Compound  Space group  Case  Theory  r2SCAN BTE lattice thermal conductivity along c at room temperature [W/(m·K)]
neodymium silver telluride NdAgTe2  P21212  temperature: 300  r2SCAN meta-GGA  0.63